Cl4Fr2I2Mn in No. 139 was studied in DFT (PBEsol), where its shear sound speed (polycrystalline) equals 1.139 km s⁻¹ and its ΘD (elastic) equals 118.6 K.
Fe2Ni2Ga in R-3m was studied in DFT (PBEsol), where its shear sound speed (polycrystalline) equals 2.344 km s⁻¹ and its ΘD (elastic) equals 351.5 K.
Within DFT (PBEsol), AgAuSn in No. 166 is found to have a shear sound speed (polycrystalline) of 1.300 km s⁻¹ and a ΘD (elastic) of 158.6 K.
MoAsP in P1 was studied in PET-OMat-S (machine-learned potential), where its shear sound speed (polycrystalline) equals 3.742 km s⁻¹ and its ΘD (elastic) equals 490.2 K.
Within MACE-MPA-0 (machine-learned potential), Ba3SrCu2O6 in C2 is found to have a shear sound speed (polycrystalline) of 2.721 km s⁻¹ and a ΘD (elastic) of 351.7 K.
Within PET-OMAD-S (machine-learned potential), CdMgSe2TeZn in No. 1 is found to have a shear sound speed (polycrystalline) of 1.825 km s⁻¹ and a ΘD (elastic) of 202.5 K.
Within r2SCAN meta-GGA, Hf2Mn3Nb in No. 166 is found to have a shear sound speed (polycrystalline) of 2.598 km s⁻¹ and a ΘD (elastic) of 339.6 K.
Within DFT (PBEsol), Mg3ZnSi4O12 in C2 is found to have a shear sound speed (polycrystalline) of 3.458 km s⁻¹ and a ΘD (elastic) of 480.4 K.
Within r2SCAN meta-GGA, CaF4H2 in No. 70 is found to have a shear sound speed (polycrystalline) of 3.094 km s⁻¹ and a ΘD (elastic) of 470.7 K.
Within PET-OMat-S (machine-learned potential), Cd3S2SeTeZn in No. 8 is found to have a shear sound speed (polycrystalline) of 1.795 km s⁻¹ and a ΘD (elastic) of 198.0 K.
Within MACE-MPA-0 (machine-learned potential), Bi3Co4Mn3Ru2 in No. 44 is found to have a shear sound speed (polycrystalline) of 2.141 km s⁻¹ and a ΘD (elastic) of 289.7 K.
LuMg3N3O3Sc2 in No. 12 was studied in r2SCAN meta-GGA, where its shear sound speed (polycrystalline) equals 5.125 km s⁻¹ and its ΘD (elastic) equals 756.6 K.